{"compound": "Ruddlesden-Popper SnSr2O4", "space_group": "I4/mmm", "system": "conduction-band electrons", "method": "HSE06 with spin–orbit coupling", "600 K Seebeck coefficient when doped to 1e+18 carriers per cubic centimeter [μV/K]": -451, "600 K Seebeck coefficient when doped to 1e+19 carriers per cubic centimeter [μV/K]": -257, "600 K Seebeck coefficient when doped to 1e+20 carriers per cubic centimeter [μV/K]": -96}
{"compound": "tetragonal Ir2SrGe2", "space_group": "I4/mmm", "system": "valence-band holes", "method": "HSE06 with spin–orbit coupling", "600 K Seebeck coefficient when doped to 1e+18 carriers per cubic centimeter [μV/K]": -1, "600 K Seebeck coefficient when doped to 1e+19 carriers per cubic centimeter [μV/K]": -1, "600 K Seebeck coefficient when doped to 1e+20 carriers per cubic centimeter [μV/K]": -1, "600 K Seebeck coefficient when doped to 1e+21 carriers per cubic centimeter [μV/K]": -1}
{"compound": "hexagonal BiPO4", "space_group": "P3121", "system": "holes", "method": "HSE06 with spin–orbit coupling", "600 K Seebeck coefficient when doped to 1e+18 carriers per cubic centimeter [μV/K]": 782, "600 K Seebeck coefficient when doped to 1e+19 carriers per cubic centimeter [μV/K]": 583, "600 K Seebeck coefficient when doped to 1e+20 carriers per cubic centimeter [μV/K]": 385, "600 K Seebeck coefficient when doped to 1e+21 carriers per cubic centimeter [μV/K]": 192}
{"compound": "orthorhombic Mg7Ba6F26", "space_group": "Immm", "system": "conduction-band electrons", "method": "r2SCAN with spin–orbit coupling", "600 K Seebeck coefficient when doped to 1e+18 carriers per cubic centimeter [μV/K]": -499, "600 K Seebeck coefficient when doped to 1e+19 carriers per cubic centimeter [μV/K]": -303, "600 K Seebeck coefficient when doped to 1e+20 carriers per cubic centimeter [μV/K]": -127}
{"compound": "triclinic Ga2ZnTe3Se", "space_group": "P1", "system": "conduction-band electrons", "method": "HSE06 with spin–orbit coupling", "600 K Seebeck coefficient when doped to 1e+18 carriers per cubic centimeter [μV/K]": -424, "600 K Seebeck coefficient when doped to 1e+19 carriers per cubic centimeter [μV/K]": -240, "600 K Seebeck coefficient when doped to 1e+20 carriers per cubic centimeter [μV/K]": -130, "600 K Seebeck coefficient when doped to 1e+21 carriers per cubic centimeter [μV/K]": -67}
{"compound": "SrLa4ON4", "space_group": "I4/m", "system": "electrons", "method": "HSE06 with spin–orbit coupling", "600 K Seebeck coefficient when doped to 1e+18 carriers per cubic centimeter [μV/K]": -590, "600 K Seebeck coefficient when doped to 1e+19 carriers per cubic centimeter [μV/K]": -392, "600 K Seebeck coefficient when doped to 1e+20 carriers per cubic centimeter [μV/K]": -206, "600 K Seebeck coefficient when doped to 1e+21 carriers per cubic centimeter [μV/K]": -61}
{"compound": "tetragonal ZnNdSbO", "space_group": "P4/nmm", "system": "conduction-band electrons", "method": "DFT-HSE06", "600 K Seebeck coefficient when doped to 1e+18 carriers per cubic centimeter [μV/K]": -439, "600 K Seebeck coefficient when doped to 1e+19 carriers per cubic centimeter [μV/K]": -250, "600 K Seebeck coefficient when doped to 1e+20 carriers per cubic centimeter [μV/K]": -110, "600 K Seebeck coefficient when doped to 1e+21 carriers per cubic centimeter [μV/K]": -79}
{"compound": "monoclinic CsHSeO4", "space_group": "P2_1/c", "system": "conduction-band electrons", "method": "r2SCAN with spin–orbit coupling", "600 K Seebeck coefficient when doped to 1e+18 carriers per cubic centimeter [μV/K]": -518, "600 K Seebeck coefficient when doped to 1e+19 carriers per cubic centimeter [μV/K]": -321, "600 K Seebeck coefficient when doped to 1e+20 carriers per cubic centimeter [μV/K]": -143}
{"compound": "In2SnTe4", "space_group": "I-4", "system": "electrons", "method": "r2SCAN with spin–orbit coupling", "remark": "The undoped crystal's own electrons and holes change the coefficient by 10 μV/K or more up to 10¹⁸ per cm³ at 600 K and up to 10¹⁹ at 900 K, and the second set's often at heavier doping and lower temperature too. Those values hang on the gap, and on giving electrons and holes the same relaxation time. r2SCAN usually makes a gap too narrow. HSE06 gives these bands a gap of 0.66 eV", "600 K Seebeck coefficient when doped to 1e+18 carriers per cubic centimeter [μV/K]": -231, "600 K Seebeck coefficient when doped to 1e+19 carriers per cubic centimeter [μV/K]": -244, "600 K Seebeck coefficient when doped to 1e+20 carriers per cubic centimeter [μV/K]": -100, "600 K Seebeck coefficient when doped to 1e+21 carriers per cubic centimeter [μV/K]": -89}
{"compound": "rhombohedral Mg3SnC4O12", "space_group": "R32", "system": "valence-band holes", "method": "HSE06 with spin–orbit coupling", "remark": "The holes are so heavy that they may hop rather than move in bands, which the calculation assumes", "600 K Seebeck coefficient when doped to 1e+18 carriers per cubic centimeter [μV/K]": 798, "600 K Seebeck coefficient when doped to 1e+19 carriers per cubic centimeter [μV/K]": 599, "600 K Seebeck coefficient when doped to 1e+20 carriers per cubic centimeter [μV/K]": 401, "600 K Seebeck coefficient when doped to 1e+21 carriers per cubic centimeter [μV/K]": 200}
{"compound": "tetragonal PtK2Cl4", "space_group": "P4/mmm", "system": "valence-band holes", "method": "HSE06 with spin–orbit coupling", "600 K Seebeck coefficient when doped to 1e+18 carriers per cubic centimeter [μV/K]": 767, "600 K Seebeck coefficient when doped to 1e+19 carriers per cubic centimeter [μV/K]": 568, "600 K Seebeck coefficient when doped to 1e+20 carriers per cubic centimeter [μV/K]": 369, "600 K Seebeck coefficient when doped to 1e+21 carriers per cubic centimeter [μV/K]": 167}
{"compound": "hexagonal CdS", "system": "valence-band holes", "method": "HSE06 with spin–orbit coupling", "600 K Seebeck coefficient when doped to 1e+18 carriers per cubic centimeter [μV/K]": 676, "600 K Seebeck coefficient when doped to 1e+19 carriers per cubic centimeter [μV/K]": 478, "600 K Seebeck coefficient when doped to 1e+20 carriers per cubic centimeter [μV/K]": 286, "600 K Seebeck coefficient when doped to 1e+21 carriers per cubic centimeter [μV/K]": 120}
{"compound": "Mg5TeSe4", "space_group": "I-4m2", "system": "electrons", "method": "r2SCAN with spin–orbit coupling", "600 K Seebeck coefficient when doped to 1e+18 carriers per cubic centimeter [μV/K]": -396, "600 K Seebeck coefficient when doped to 1e+19 carriers per cubic centimeter [μV/K]": -206, "600 K Seebeck coefficient when doped to 1e+20 carriers per cubic centimeter [μV/K]": -66}
{"compound": "monoclinic InBi2YO6", "space_group": "P2_1/c", "system": "conduction-band electrons", "method": "r2SCAN with spin–orbit coupling", "600 K Seebeck coefficient when doped to 1e+18 carriers per cubic centimeter [μV/K]": -697, "600 K Seebeck coefficient when doped to 1e+19 carriers per cubic centimeter [μV/K]": -499, "600 K Seebeck coefficient when doped to 1e+20 carriers per cubic centimeter [μV/K]": -302, "600 K Seebeck coefficient when doped to 1e+21 carriers per cubic centimeter [μV/K]": -121}
{"compound": "orthorhombic BiSbTe", "space_group": "Pnma", "system": "conduction-band electrons", "method": "r2SCAN with spin–orbit coupling", "remark": "The undoped crystal's own electrons and holes change the coefficient by 10 μV/K or more up to 10²⁰ per cm³ at 300 K, up to 10²⁰ at 600 K and up to 10²⁰ at 900 K, and the second set's often at heavier doping and lower temperature too. Those values hang on the overlap, and on giving electrons and holes the same relaxation time. r2SCAN can close a real gap. HSE06 gives these bands no gap", "600 K Seebeck coefficient when doped to 1e+18 carriers per cubic centimeter [μV/K]": -22, "600 K Seebeck coefficient when doped to 1e+19 carriers per cubic centimeter [μV/K]": -25, "600 K Seebeck coefficient when doped to 1e+20 carriers per cubic centimeter [μV/K]": -58, "600 K Seebeck coefficient when doped to 1e+21 carriers per cubic centimeter [μV/K]": -70}
{"compound": "tetragonal Al2Sr3O6", "space_group": "I4/mmm", "system": "conduction-band electrons", "method": "r2SCAN with spin–orbit coupling", "600 K Seebeck coefficient when doped to 1e+18 carriers per cubic centimeter [μV/K]": -588, "600 K Seebeck coefficient when doped to 1e+19 carriers per cubic centimeter [μV/K]": -392, "600 K Seebeck coefficient when doped to 1e+20 carriers per cubic centimeter [μV/K]": -216, "600 K Seebeck coefficient when doped to 1e+21 carriers per cubic centimeter [μV/K]": -77}